Calculated properties

| Formula | Space group | Method | Direct-transition absorption onset at α = 1 × 10⁴ cm⁻¹ [eV] | Calculated onset–gap separation (E_onset − E_gap) [eV] | Direct-transition absorption onset at α = 10 × 10⁴ cm⁻¹ [eV] | 589 nm absorption coefficient due to k-conserving transitions [per μm] | Photovoltaic efficiency limit of a 0.5 μm film from direct optical transitions [%] |
|---|---|---|---|---|---|---|---|
| AuRb₆Br₂Cl₃ | C2/m | r²SCAN+rVV10 shifted to the HSE06 gap | 4.07 | 0.04 | 4.07 | 0.00 | 0.0 |
| In₂CeCsCl₆ | R3 | r²SCAN+U shifted to the HSE06 gap | 5.03 | 0.78 | 6.31 | 0.00 | 0.0 |